First-principles data

Bi2BaO4 in C2/m, substitutional nickel impurity at the bismuth site (Ni_{Bi}), 4i Wyckoff site with reduced coordinates (0.43, 0, 0.74) / HSE06 hybrid DFT / (+1/0) defect level above the top of the valence band 0.68 eV / (+1/0) defect level below the bottom of the conduction band 3.04 eV / (0/-1) defect level above the top of the valence band 1.56 eV / (0/-1) defect level below the bottom of the conduction band 2.16 eV
Pt3Ca2O8 in R-3m, platinum on the calcium site (Pt_{Ca}) / HSE06 hybrid DFT / (+1/0) defect level above the top of the valence band 0.32 eV / (+1/0) defect level below the bottom of the conduction band 2.59 eV / (0/-2) defect level above the top of the valence band 2.54 eV / (0/-2) defect level below the bottom of the conduction band 0.37 eV
titanite-type CaGe2O5 in C2/c, substitutional lithium impurity at the calcium site (Li_{Ca}) / HSE06 hybrid DFT (remark: further charges may be stable) / (0/-1) defect level above the top of the valence band 0.92 eV / (0/-1) defect level below the bottom of the conduction band 3.71 eV
V2ZnO6 in Pbcn, native vanadium interstitial / DD-RSH-CAM / (0/-1) defect level above the top of the valence band 2.14 eV / (0/-1) defect level below the bottom of the conduction band 2.06 eV
CuGaSeS in I212121, Pr on Cu's site / r²SCAN with HSE06 band edges (remark: further charges may be stable; 4f levels left out) / (+2/0) defect level above the top of the valence band 1.29 eV / (+2/0) defect level below the bottom of the conduction band 0.45 eV
CdSe in P6_3mc, substitutional bromine impurity at the selenium site (Br_{Se}), 2b position, fractional coordinates 1/3, 2/3, 0.44 / r²SCAN+rVV10 with HSE06 band edges / (+1/0) defect level above the top of the valence band 1.54 eV / (+1/0) defect level below the bottom of the conduction band 0.02 eV
CuGePS in R3m, substitutional nitrogen impurity at the sulfur site (N_{S}) / r²SCAN with HSE06 band edges / (0/-1) defect level above the top of the valence band 0.05 eV / (0/-1) defect level below the bottom of the conduction band 0.59 eV
TaAlCaO5 in C2/c, substitutional silicon impurity at the aluminum site (Si_{Al}) / DD-RSH-CAM (remark: further charges may be stable) / (+1/0) defect level above the top of the valence band 6.20 eV / (+1/0) defect level below the bottom of the conduction band 1.06 eV